First-principles data

| formula | space group | method | theoretical band-gap energy [eV] |
|---|---|---|---|
| rhombohedral Mg2SCl2 | R-3m | optB86b-vdW | 4.08 |